Computed values

With r2SCAN meta-GGA, we obtain for monoclinic rubidium molybdenum oxide Rb2MoO4 (C2/m) a single-crystal elastic constant C46 of 1.2 GPa.
With r2SCAN meta-GGA, we obtain for TaCoNi2 (P4/mmm) a single-crystal elastic constant C11 of 371 GPa, a single-crystal elastic constant C12 of 208 GPa, a single-crystal elastic constant C13 of 181 GPa, a single-crystal elastic constant C33 of 389 GPa, a single-crystal elastic constant C44 of 149 GPa and a single-crystal elastic constant C66 of 162 GPa.
With r2SCAN+U, we obtain for rhombohedral nickel iron oxide NiFeO3 (R3) a single-crystal elastic constant C11 of 331 GPa, a single-crystal elastic constant C12 of 146 GPa, a single-crystal elastic constant C13 of 120 GPa, a single-crystal elastic constant C33 of 273 GPa, a single-crystal elastic constant C44 of 92.3 GPa and a single-crystal elastic constant C14 of 3.0 GPa.
Calculations on orthorhombic zirconium tantalum niobium boride ZrTa2NbB4 (Pmm2) with r2SCAN meta-GGA yield a single-crystal elastic constant C44 of 221 GPa, a single-crystal elastic constant C55 of 197 GPa and a single-crystal elastic constant C66 of 248 GPa.
Calculations on monoclinic KTbGeS4 (P21) with r2SCAN+rVV10 yield a single-crystal elastic constant C11 of 81.0 GPa, a single-crystal elastic constant C12 of 15.6 GPa, a single-crystal elastic constant C13 of 13.6 GPa, a single-crystal elastic constant C22 of 74.3 GPa, a single-crystal elastic constant C23 of 10.5 GPa and a single-crystal elastic constant C33 of 43.3 GPa.
With r2SCAN meta-GGA, we obtain for orthorhombic barium palladium silicide Ba2PdSi3 (Fmmm) a single-crystal elastic constant C11 of 127 GPa, a single-crystal elastic constant C12 of 32.9 GPa, a single-crystal elastic constant C13 of 42.3 GPa, a single-crystal elastic constant C22 of 97.3 GPa, a single-crystal elastic constant C23 of 32.2 GPa and a single-crystal elastic constant C33 of 128 GPa.
Calculations on hexagonal intermetallic YAu2Al (P63/mmc) with r2SCAN meta-GGA yield a single-crystal elastic constant C11 of 186 GPa, a single-crystal elastic constant C12 of 93.4 GPa, a single-crystal elastic constant C13 of 77.2 GPa, a single-crystal elastic constant C33 of 156 GPa and a single-crystal elastic constant C44 of 50.7 GPa.
Calculations on Zr4Co3Rh (Pm) with r2SCAN meta-GGA yield a single-crystal elastic constant C46 of 2.0 GPa.
With r2SCAN meta-GGA, we obtain for MgAg2Al (P4/mmm) a single-crystal elastic constant C11 of 112 GPa, a single-crystal elastic constant C12 of 80.0 GPa, a single-crystal elastic constant C13 of 77.8 GPa, a single-crystal elastic constant C33 of 100 GPa, a single-crystal elastic constant C44 of 67.5 GPa and a single-crystal elastic constant C66 of 65.7 GPa.
With r2SCAN+U, we obtain for MnAl2AsO8 (Cmmm) a single-crystal elastic constant C11 of 582 GPa, a single-crystal elastic constant C12 of 36.3 GPa, a single-crystal elastic constant C13 of 119 GPa, a single-crystal elastic constant C22 of 393 GPa, a single-crystal elastic constant C23 of 144 GPa and a single-crystal elastic constant C33 of 537 GPa.
With r2SCAN+rVV10, we obtain for AgTa2F12 (P-1) a single-crystal elastic constant C24 of 3.7 GPa, a single-crystal elastic constant C25 of -1.6 GPa, a single-crystal elastic constant C26 of 3.9 GPa, a single-crystal elastic constant C34 of 0.8 GPa, a single-crystal elastic constant C35 of -0.5 GPa and a single-crystal elastic constant C36 of -3.3 GPa.
Calculations on Hf3Ti3In2 (Pmmm) with r2SCAN meta-GGA yield a single-crystal elastic constant C11 of 141 GPa, a single-crystal elastic constant C12 of 82.1 GPa, a single-crystal elastic constant C13 of 85.3 GPa, a single-crystal elastic constant C22 of 140 GPa, a single-crystal elastic constant C23 of 75.9 GPa and a single-crystal elastic constant C33 of 142 GPa.
Calculations on monoclinic rhodium iridium boride RhIrB (P21/m) with r2SCAN meta-GGA yield a single-crystal elastic constant C11 of 495 GPa, a single-crystal elastic constant C12 of 209 GPa, a single-crystal elastic constant C13 of 161 GPa, a single-crystal elastic constant C22 of 451 GPa, a single-crystal elastic constant C23 of 166 GPa and a single-crystal elastic constant C33 of 478 GPa.
Calculations on Ca4Hf4O11 (Pm) with r2SCAN meta-GGA yield a single-crystal elastic constant C46 of -1.1 GPa.
Calculations on rhombohedral intermetallic Sc4MgPtCu2 (R-3m) with r2SCAN meta-GGA yield a single-crystal elastic constant C11 of 142 GPa, a single-crystal elastic constant C12 of 70.0 GPa, a single-crystal elastic constant C13 of 54.0 GPa, a single-crystal elastic constant C33 of 149 GPa, a single-crystal elastic constant C44 of 31.1 GPa and a single-crystal elastic constant C14 of -6.1 GPa.
With r2SCAN meta-GGA, we obtain for monoclinic silver scandium tungsten oxide AgScW2O8 (C2/c) a single-crystal elastic constant C44 of 55.9 GPa, a single-crystal elastic constant C55 of 57.7 GPa, a single-crystal elastic constant C66 of 32.3 GPa, a single-crystal elastic constant C15 of -0.4 GPa, a single-crystal elastic constant C25 of -15.4 GPa and a single-crystal elastic constant C35 of 9.0 GPa.
Calculations on monoclinic rubidium cerium uranium nitride Rb2CeUN4 (P2/m) with r2SCAN meta-GGA yield a single-crystal elastic constant C11 of 231 GPa, a single-crystal elastic constant C12 of 113 GPa, a single-crystal elastic constant C13 of 24.7 GPa, a single-crystal elastic constant C22 of 196 GPa, a single-crystal elastic constant C23 of 23.0 GPa and a single-crystal elastic constant C33 of 131 GPa.
Calculations on tetragonal intermetallic Sc2CoAu (P4/mmm) with r2SCAN meta-GGA yield a single-crystal elastic constant C11 of 179 GPa, a single-crystal elastic constant C12 of 68.9 GPa, a single-crystal elastic constant C13 of 78.2 GPa, a single-crystal elastic constant C33 of 177 GPa, a single-crystal elastic constant C44 of 55.3 GPa and a single-crystal elastic constant C66 of 54.7 GPa.
Calculations on monoclinic KPrSiSe4 (P21) with r2SCAN+rVV10 yield a single-crystal elastic constant C46 of -0.4 GPa.
Calculations on La2SiP4 (P21/m) with r2SCAN meta-GGA yield a single-crystal elastic constant C44 of 36.2 GPa, a single-crystal elastic constant C55 of 42.9 GPa, a single-crystal elastic constant C66 of 24.0 GPa, a single-crystal elastic constant C15 of -17.2 GPa, a single-crystal elastic constant C25 of 2.2 GPa and a single-crystal elastic constant C35 of -3.6 GPa.
Calculations on monoclinic C12H8N4Nd2O14 (C2/c) with r2SCAN+rVV10 yield a single-crystal elastic constant C44 of 22.2 GPa, a single-crystal elastic constant C55 of 9.6 GPa, a single-crystal elastic constant C66 of 8.3 GPa, a single-crystal elastic constant C15 of 9.8 GPa, a single-crystal elastic constant C25 of 0.0 GPa and a single-crystal elastic constant C35 of -1.8 GPa.
With r2SCAN meta-GGA, we obtain for tetragonal intermetallic LaMg4Ga3 (P4/mmm) a single-crystal elastic constant C11 of 99.8 GPa, a single-crystal elastic constant C12 of 32.7 GPa, a single-crystal elastic constant C13 of 30.1 GPa, a single-crystal elastic constant C33 of 103 GPa, a single-crystal elastic constant C44 of 43.5 GPa and a single-crystal elastic constant C66 of 39.6 GPa.
Calculations on rhombohedral intermetallic Y2CoIr3 (R-3m) with r2SCAN meta-GGA yield a single-crystal elastic constant C11 of 303 GPa, a single-crystal elastic constant C12 of 133 GPa, a single-crystal elastic constant C13 of 115 GPa, a single-crystal elastic constant C33 of 310 GPa, a single-crystal elastic constant C44 of 56.9 GPa and a single-crystal elastic constant C14 of 12.1 GPa.
With r2SCAN+U, we obtain for CaCoP2O7 (P-1) a single-crystal elastic constant C11 of 78.3 GPa, a single-crystal elastic constant C12 of 69.2 GPa, a single-crystal elastic constant C13 of 51.8 GPa, a single-crystal elastic constant C22 of 162 GPa, a single-crystal elastic constant C23 of 52.4 GPa and a single-crystal elastic constant C33 of 190 GPa.
With r2SCAN meta-GGA, we obtain for monoclinic intermetallic SrY2Ni4Ga2 (C2/m) a single-crystal elastic constant C46 of 12.5 GPa.
With r2SCAN meta-GGA, we obtain for cubic HfOS (P213) a single-crystal elastic constant C11 of 236 GPa, a single-crystal elastic constant C12 of 109 GPa and a single-crystal elastic constant C44 of 65.9 GPa.
With r2SCAN+rVV10, we obtain for tetragonal bismuth tin sulfide BiSn4S5 (I4) (remark: elastically unstable) a single-crystal elastic constant C11 of 96.6 GPa, a single-crystal elastic constant C12 of 23.7 GPa, a single-crystal elastic constant C13 of 13.4 GPa, a single-crystal elastic constant C33 of 74.1 GPa, a single-crystal elastic constant C44 of -4.3 GPa and a single-crystal elastic constant C66 of 22.0 GPa.
With r2SCAN+U, we obtain for monoclinic Mn13Al4Sb2Si2O28 (C2/m) a single-crystal elastic constant C11 of 249 GPa, a single-crystal elastic constant C12 of 131 GPa, a single-crystal elastic constant C13 of 88.2 GPa, a single-crystal elastic constant C22 of 242 GPa, a single-crystal elastic constant C23 of 99.8 GPa and a single-crystal elastic constant C33 of 186 GPa.
Calculations on tetragonal ordered Zr3In0.25Al0.75 (P4/mmm) with r2SCAN meta-GGA yield a single-crystal elastic constant C11 of 151 GPa, a single-crystal elastic constant C12 of 77.0 GPa, a single-crystal elastic constant C13 of 76.9 GPa, a single-crystal elastic constant C33 of 150 GPa, a single-crystal elastic constant C44 of 77.4 GPa and a single-crystal elastic constant C66 of 78.6 GPa.
With r2SCAN meta-GGA, we obtain for rhombohedral intermetallic Mg2RhAl3 (R-3m) a single-crystal elastic constant C11 of 179 GPa, a single-crystal elastic constant C12 of 52.9 GPa, a single-crystal elastic constant C13 of 54.5 GPa, a single-crystal elastic constant C33 of 235 GPa, a single-crystal elastic constant C44 of 72.9 GPa and a single-crystal elastic constant C14 of 17.4 GPa.
With r2SCAN+U, we obtain for monoclinic gallium aluminum vanadium oxide Ga2AlVO6 (C2/c) a single-crystal elastic constant C44 of 106 GPa, a single-crystal elastic constant C55 of 83.7 GPa, a single-crystal elastic constant C66 of 56.5 GPa, a single-crystal elastic constant C15 of 8.2 GPa, a single-crystal elastic constant C25 of 32.7 GPa and a single-crystal elastic constant C35 of -10.1 GPa.
Calculations on Fe3TiSb2(PO4)6 (P1) with r2SCAN+U yield a single-crystal elastic constant C45 of -0.1 GPa, a single-crystal elastic constant C46 of 1.0 GPa and a single-crystal elastic constant C56 of -1.9 GPa.